First-principles data

At the r2SCAN level, Ga2Zn2MgLa (P-3m1) shows an absorption cross section per unit volume of a small sphere in water from 400 to 700 nm of 12 μm²/μm³ and an absorption cross section per unit volume of a small sphere in water from 700 to 1350 nm of 4.6 μm²/μm³.
At the r2SCAN+U shifted to the HSE06 gap level, TlMoAs2O8 (P-1) shows a calculated offset of the absorption onset above the band gap of 0.09 eV, a direct optical absorption onset E_onset at 10 μm⁻¹ of 3.56 eV, a direct-transition absorption coefficient α(589 nm) of 2.0 per μm and an ideal solar cell efficiency for a 0.5 μm thick absorber with direct absorption only of 24.2 %.
According to HISS, ordered InP0.75Sb0.25 (P1) has a calculated maximum gap around the Fermi energy of 0.892 eV and a calculated highest occupied to lowest unoccupied eigenvalue gap of 0.892 eV.
At the r2SCAN level, Sn2CuPd (P-3m1) shows a worst-axis resistivity scaling figure of merit ρ_0 × λ of 13.1 ×10⁻¹⁶ Ω m².
According to SOGGA, a (10-10) slab of Ni3Pd (R-3m) (3.7 Å thick layer) has a work function Φ of 4.90 eV.
According to r2SCAN, ordered Mg0.75Cd0.125Zn0.125O (P4/mmm) has a highest LO frequency of the IR-active modes of 708 1/cm.
According to r2SCAN+U, Li2CuFeRh4O9 (R3m) has a stabilization energy of the most stable spin configuration found, collinear or not, relative to the trial's own configuration of 21.3 meV per magnetic atom, a frozen-geometry noncollinear (NCL) energy gain of 25.8 meV per magnetic atom, a relative spin angle θ for the closest neighbors that are not collinear of 120 deg, a noncollinear stabilization energy relative to the most stable collinear configuration of 21.3 meV per magnetic atom, an energy lowering from the most stable planar or collinear to a non-coplanar spin structure of 0.0 meV per magnetic atom and a net magnetization μ₀M with unconstrained spin directions of 0.00 T.
According to r2SCAN, Pd2TiSr (P4/mmm) has a mean Sr Bader volume of 18.7 Å^3, a mean Ti Bader volume of 10.5 Å^3 and a mean Pd Bader volume of 25.4 Å^3.
At the r2SCAN level, MnCo2Al4 (P4/mmm) shows a V/N of 13.4 A^3/atom.
At the r2SCAN level, AlRu4Ti3 (Pmmm) shows a real part of the relative permittivity at 633 nm of 22 and an imaginary dielectric function ε_2(633 nm) of 32.
At the r2SCAN+rVV10 with HSE06 band edges level, K vacancy in K5AgO2S (P4/mmm) (site 1a at 0 0 0, in the growth that favours it most) (remark: further charges may be stable) shows a formation energy (charge 0, Fermi level at VBM) of 1.39 eV and a formation energy (charge -1, Fermi level at VBM) of 2.42 eV.
According to r2SCAN, a (100) slab of AgW7 (Cmmm) (7.9 Å thick layer) has a specific surface energy of 3.54 J/m2.